Computed values

orthorhombic Ag3At2Cl (space group Imm2, orthorhombic) | r2SCAN+rVV10 | hull distance 54 meV atom⁻¹ | crystallographic density Dx 7.51 g/cm³ | SOC-corrected formation energy -0.211 eV atom⁻¹
LaCeO2S (space group P3m1) | r2SCAN | hull distance 1 meV atom⁻¹ | energy of cohesion 6.73 eV atom⁻¹ | crystallographic density Dx 5.86 g/cm³
rhombohedral TlGdSeS (space group R3m, rhombohedral) | r2SCAN+rVV10 | hull distance 2 meV atom⁻¹ | energy of cohesion 4.74 eV atom⁻¹ | crystallographic density Dx 7.09 g/cm³ | SOC-corrected formation energy -1.593 eV atom⁻¹
monoclinic K2Cu3As4O12 (space group C2/m, monoclinic) | r2SCAN | hull distance 0.0 meV atom⁻¹ | energy of cohesion 4.16 eV atom⁻¹ | crystallographic density Dx 4.28 g/cm³
orthorhombic K5SbO4Br2 (space group Amm2, orthorhombic) | r2SCAN+rVV10 | hull distance 83 meV atom⁻¹ | energy of cohesion 3.58 eV atom⁻¹ | crystallographic density Dx 3.15 g/cm³ | SOC-corrected formation energy -1.765 eV atom⁻¹
orthorhombic Fr2RbSiF7 (space group Cmmm, orthorhombic) | r2SCAN | hull distance 9 meV atom⁻¹ | crystallographic density Dx 5.46 g/cm³ | SOC-corrected formation energy -3.288 eV atom⁻¹
monoclinic NaSb(PO4)2 (space group C2/m, monoclinic) | r2SCAN | hull distance 9 meV atom⁻¹ | energy of cohesion 4.89 eV atom⁻¹ | crystallographic density Dx 3.61 g/cm³ | SOC-corrected formation energy -2.122 eV atom⁻¹
monoclinic CdPu4O12 (space group C2/m, monoclinic) | r2SCAN | hull distance 101 meV atom⁻¹ | energy of cohesion 5.41 eV atom⁻¹ | crystallographic density Dx 7.59 g/cm³ | SOC-corrected formation energy -2.657 eV atom⁻¹